a-ZnO–In2O3–GeO2–SiO2 (69.9 mol% ZnO, 7.5 mol% In2O3, 14 mol% GeO2, 8.6 mol% SiO2) | r2SCAN+rVV10 (remark: a learned potential made the glass; this method failed its lab check; its conductivities tend to be low) | κ at 300 K in the Allen-Feldman model: 0.723 W/m·K | 300 K thermal diffusivity: 0.280 mm²/s
a-La2O3–HfO2–Nb2O5 (39.1 mol% La2O3, 43.8 mol% HfO2, 17.2 mol% Nb2O5) | r2SCAN+rVV10 (remark: a learned potential made the glass; this method failed its lab check; its conductivities tend to be low) | κ at 300 K in the Allen-Feldman model: 0.716 W/m·K | 300 K thermal diffusivity: 0.322 mm²/s
a-Si0.51Al0.39Zr0.1O0.92N0.59 | r2SCAN+rVV10 (remark: a learned potential made the glass; this method failed its lab check; its conductivities tend to be low) | κ at 300 K in the Allen-Feldman model: 1.11 W/m·K | 300 K thermal diffusivity: 0.510 mm²/s
a-Ge6Te60Se34 (at.%) | r2SCAN+rVV10 (remark: a learned potential made the glass; this method failed its lab check; its conductivities tend to be low) | κ at 300 K in the Allen-Feldman model: 0.131 W/m·K | 300 K thermal diffusivity: 0.112 mm²/s